Simulation summary

* Na4Ni5O10 (C2/m): r2SCAN+U volume of the conventional unit cell 387.2 Å³, number of formula units Z 2
* FeSO4 (Pnma): PET-OMATPES (a learned potential that was trained on r2SCAN), at its own relaxed structure and not DFT's volume of the conventional unit cell (24 atoms) 280.8 Å³
* gallium sesquiselenide (C2/m): PET-OMAD-S+D3(BJ) (machine-learned potential) volume of the conventional unit cell (20 atoms) 458.7 Å³, volume per atom 22.93 Å³
* wurtzite-derived Zn2SbN3 (Cmc21): r²SCAN volume of the conventional unit cell (Z = 4) 309.8 Å³
* LiOH·H2O (P2): r2SCAN+D4 volume of the conventional unit cell (Z = 1) 40.02 Å³
* AlFeLa2O6 (Fm-3m): r²SCAN volume of the conventional unit cell (40 atoms) 457.7 Å³, volume per atom 11.44 Å³
* titanium monosilicide (P2_13): r²SCAN volume of the conventional unit cell (8 atoms) 122.0 Å³
* IrNi2Sc5 (I4/mcm): r²SCAN volume of the conventional unit cell (32 atoms) 592.0 Å³
* α-sodium hexafluoroarsenate(V): r²SCAN volume of the conventional unit cell (hexagonal axes, Z = 3) 324.5 Å³
* W4NiRhAl6 (P-3m1): PBEsol volume of the conventional unit cell (12 atoms) 166.4 Å³
* 15R-zinc(II) sulfide (R3m): PET-MAD-S 1.6 (machine-learned potential) volume of the conventional unit cell (hexagonal axes) 587.9 Å³, number of atoms in the cell 30, volume per atom 19.60 Å³
* LiMgPdSn (F-43m): vdW-DF-cx volume of the conventional unit cell (16 atoms) 274.4 Å³
* ClN3Rb2 (I4/mmm): r²SCAN volume of the conventional unit cell (12 atoms) 284.0 Å³, volume per atom 23.67 Å³
* AgKO4Zn3 (Cm): r²SCAN volume of the conventional unit cell (Z = 2) 242.3 Å³
* caesium auride (Pm-3m): PBEsol volume of the conventional unit cell 72.44 Å³, number of formula units Z 1, volume per atom 36.22 Å³
* K2NiO2Se2Sr2 (I4/mmm): HSE06 volume of the conventional unit cell 382.5 Å³, number of formula units Z 2